Calculated properties

Within DFT (r2SCAN), Pd8SbP2 (C2/m) is found to have an unscreened plasma energy of the conduction electrons of 4.11 eV, a minimum unscreened ħω_p over polarizations of 3.72 eV, a lowest plasmon excitation energy of 16.16 eV, a negative of the ratio of the real to the imaginary part of the permittivity at 633 nm of 0.36, a solar absorptance α_s (opaque) of 41 % and a daylight transmittance of a 10 nm film of 31 %.
Within r2SCAN+rVV10, La3PTe2 (C2/c) is found to have an unscreened plasma energy of the conduction electrons of 3.49 eV, a minimum unscreened ħω_p over polarizations of 3.00 eV, a lowest plasmon excitation energy of 1.53 eV, a width of the transparent window on the high-energy side of the plasmon of 0.00 eV, a solar absorptance α_s (opaque) of 60 % and a daylight transmittance of a 10 nm film of 70 %.
Within DFT (r2SCAN), Y2MgPt2 (P4/mbm) is found to have an unscreened plasma energy of the conduction electrons of 4.05 eV, a minimum unscreened ħω_p over polarizations of 3.38 eV, a lowest plasmon excitation energy of 11.74 eV, a negative of the ratio of the real to the imaginary part of the permittivity at 633 nm of 0.55, a solar absorptance α_s (opaque) of 39 % and a daylight transmittance of a 10 nm film of 36 %.
Within DFT (r2SCAN), Hf8In2C3N3 (P-3m1) is found to have an unscreened plasma energy of the conduction electrons of 2.85 eV, a minimum unscreened ħω_p over polarizations of 1.98 eV, a lowest plasmon excitation energy of 16.88 eV, a solar absorptance α_s (opaque) of 44 %, a daylight transmittance of a 10 nm film of 23 % and a hyperbolic spectral bandwidth Δ(ħω) of 0.00 eV.
Pd9InSb2 (P4/mmm) was studied in DFT (r2SCAN), where its unscreened plasma energy of the conduction electrons equals 2.89 eV, its minimum unscreened ħω_p over polarizations equals 2.24 eV, its negative of the ratio of the real to the imaginary part of the permittivity at 633 nm equals 0.25, its solar absorptance α_s (opaque) equals 36 %, its daylight transmittance of a 10 nm film equals 16 % and its hyperbolic spectral bandwidth Δ(ħω) equals 0.00 eV.
LuNi2O4 (Fd-3m) was studied in r2SCAN+U, where its unscreened plasma energy of the conduction electrons equals 1.65 eV, its lowest plasmon excitation energy equals 1.24 eV, its width of the transparent window on the high-energy side of the plasmon equals 0.35 eV, its solar absorptance α_s (opaque) equals 71 %, its daylight transmittance of a 10 nm film equals 71 % and its average interband contribution to Im(ε) in the 800–2500 nm range equals 4.2.
Ba2MgPt2 (Ibam) was studied in DFT (r2SCAN), where its unscreened plasma energy of the conduction electrons equals 2.60 eV, its minimum unscreened ħω_p over polarizations equals 1.56 eV, its lowest plasmon excitation energy equals 6.68 eV, its solar absorptance α_s (opaque) equals 55 %, its daylight transmittance of a 10 nm film equals 39 % and its hyperbolic spectral bandwidth Δ(ħω) equals 0.00 eV.
Within DFT (r2SCAN), Sr2Rh4GaAs3 (P-4m2) is found to have an unscreened plasma energy of the conduction electrons of 3.52 eV, a minimum unscreened ħω_p over polarizations of 2.80 eV, a lowest plasmon excitation energy of 14.41 eV, a negative of the ratio of the real to the imaginary part of the permittivity at 633 nm of 0.28, a solar absorptance α_s (opaque) of 41 % and a daylight transmittance of a 10 nm film of 34 %.
La3Pd7Si4 (C2/m) was studied in DFT (r2SCAN), where its unscreened plasma energy of the conduction electrons equals 2.70 eV, its minimum unscreened ħω_p over polarizations equals 2.31 eV, its lowest plasmon excitation energy equals 14.06 eV, its solar absorptance α_s (opaque) equals 46 %, its daylight transmittance of a 10 nm film equals 26 % and its hyperbolic spectral bandwidth Δ(ħω) equals 0.00 eV.
Sc4FeAu3 (P4/mmm) was studied in DFT (r2SCAN), where its unscreened plasma energy of the conduction electrons equals 5.10 eV, its minimum unscreened ħω_p over polarizations equals 4.05 eV, its lowest plasmon excitation energy equals 12.37 eV, its negative of the ratio of the real to the imaginary part of the permittivity at 633 nm equals 0.49, its solar absorptance α_s (opaque) equals 41 % and its daylight transmittance of a 10 nm film equals 51 %.
Within DFT (r2SCAN), Sr2YPt4In3 (P-4m2) is found to have an unscreened plasma energy of the conduction electrons of 3.72 eV, a minimum unscreened ħω_p over polarizations of 2.34 eV, a lowest plasmon excitation energy of 11.32 eV, a negative of the ratio of the real to the imaginary part of the permittivity at 633 nm of 0.71, a solar absorptance α_s (opaque) of 40 % and a daylight transmittance of a 10 nm film of 42 %.
Within DFT (r2SCAN), Ba2Pd3AuSn4 (P-4m2) is found to have an unscreened plasma energy of the conduction electrons of 4.30 eV, a minimum unscreened ħω_p over polarizations of 2.82 eV, a lowest plasmon excitation energy of 11.24 eV, a negative of the ratio of the real to the imaginary part of the permittivity at 633 nm of 0.79, a solar absorptance α_s (opaque) of 37 % and a daylight transmittance of a 10 nm film of 41 %.
Ag2ZnSn (P4/mmm) was studied in DFT (r2SCAN), where its unscreened plasma energy of the conduction electrons equals 8.32 eV, its minimum unscreened ħω_p over polarizations equals 7.97 eV, its lowest plasmon excitation energy equals 11.36 eV, its negative of the ratio of the real to the imaginary part of the permittivity at 633 nm equals 1.4, its solar absorptance α_s (opaque) equals 17 % and its daylight transmittance of a 10 nm film equals 19 %.
Sr2Pd6BiSb (C2/m) was studied in DFT (r2SCAN), where its unscreened plasma energy of the conduction electrons equals 3.50 eV, its minimum unscreened ħω_p over polarizations equals 3.17 eV, its negative of the ratio of the real to the imaginary part of the permittivity at 633 nm equals 0.10, its solar absorptance α_s (opaque) equals 47 %, its daylight transmittance of a 10 nm film equals 31 % and its hyperbolic spectral bandwidth Δ(ħω) equals 0.00 eV.
Within DFT (r2SCAN), Ta4ZnC2As (P-6m2) is found to have an unscreened plasma energy of the conduction electrons of 3.60 eV, a minimum unscreened ħω_p over polarizations of 3.49 eV, a lowest plasmon excitation energy of 21.57 eV, a solar absorptance α_s (opaque) of 45 %, a daylight transmittance of a 10 nm film of 24 % and a hyperbolic spectral bandwidth Δ(ħω) of 0.00 eV.
SrCu5Al7 (Imm2) was studied in DFT (r2SCAN), where its unscreened plasma energy of the conduction electrons equals 5.13 eV, its minimum unscreened ħω_p over polarizations equals 4.76 eV, its lowest plasmon excitation energy equals 14.99 eV, its negative of the ratio of the real to the imaginary part of the permittivity at 633 nm equals 0.13, its solar absorptance α_s (opaque) equals 34 % and its daylight transmittance of a 10 nm film equals 14 %.
Within DFT (r2SCAN), IrPtP (P21/c) is found to have an unscreened plasma energy of the conduction electrons of 2.59 eV, a minimum unscreened ħω_p over polarizations of 2.47 eV, a solar absorptance α_s (opaque) of 42 %, a daylight transmittance of a 10 nm film of 15 %, a hyperbolic spectral bandwidth Δ(ħω) of 0.00 eV and an average interband contribution to Im(ε) in the 800–2500 nm range of 36.
Within DFT (r2SCAN), Y2ZrAu6 (C2/m) is found to have an unscreened plasma energy of the conduction electrons of 3.18 eV, a minimum unscreened ħω_p over polarizations of 2.78 eV, a lowest plasmon excitation energy of 11.45 eV, a solar absorptance α_s (opaque) of 46 %, a daylight transmittance of a 10 nm film of 31 % and a hyperbolic spectral bandwidth Δ(ħω) of 0.00 eV.
Within DFT (r2SCAN), HfNbNi2Si4 (P4mm) is found to have an unscreened plasma energy of the conduction electrons of 2.75 eV, a minimum unscreened ħω_p over polarizations of 2.29 eV, a lowest plasmon excitation energy of 19.27 eV, a solar absorptance α_s (opaque) of 45 %, a daylight transmittance of a 10 nm film of 21 % and a hyperbolic spectral bandwidth Δ(ħω) of 0.00 eV.
Within DFT (r2SCAN), Y2Pd4Zn3 (Cmce) is found to have an unscreened plasma energy of the conduction electrons of 2.76 eV, a minimum unscreened ħω_p over polarizations of 2.19 eV, a lowest plasmon excitation energy of 11.72 eV, a negative of the ratio of the real to the imaginary part of the permittivity at 633 nm of 0.34, a solar absorptance α_s (opaque) of 38 % and a daylight transmittance of a 10 nm film of 29 %.
Within DFT (r2SCAN), NbAl12 (Im-3) is found to have an unscreened plasma energy of the conduction electrons of 3.59 eV, a lowest plasmon excitation energy of 16.31 eV, a negative of the ratio of the real to the imaginary part of the permittivity at 633 nm of 0.45, a solar absorptance α_s (opaque) of 28 %, a daylight transmittance of a 10 nm film of 9 % and an average interband contribution to Im(ε) in the 800–2500 nm range of 80.
Within DFT (r2SCAN), Sc3Hf3NbN8 (R-3m) is found to have an unscreened plasma energy of the conduction electrons of 4.65 eV, a lowest plasmon excitation energy of 1.73 eV, a width of the transparent window on the high-energy side of the plasmon of 0.69 eV, a solar absorptance α_s (opaque) of 55 %, a daylight transmittance of a 10 nm film of 84 % and a hyperbolic spectral bandwidth Δ(ħω) of 0.00 eV.
Within DFT (r2SCAN), Sc4Au5Al (P4/mmm) is found to have an unscreened plasma energy of the conduction electrons of 5.01 eV, a minimum unscreened ħω_p over polarizations of 4.28 eV, a lowest plasmon excitation energy of 12.14 eV, a negative of the ratio of the real to the imaginary part of the permittivity at 633 nm of 0.64, a solar absorptance α_s (opaque) of 38 % and a daylight transmittance of a 10 nm film of 43 %.
Nb2BN (Cmcm) was studied in DFT (r2SCAN), where its unscreened plasma energy of the conduction electrons equals 4.80 eV, its minimum unscreened ħω_p over polarizations equals 3.12 eV, its lowest plasmon excitation energy equals 23.61 eV, its solar absorptance α_s (opaque) equals 44 %, its daylight transmittance of a 10 nm film equals 25 % and its hyperbolic spectral bandwidth Δ(ħω) equals 0.00 eV.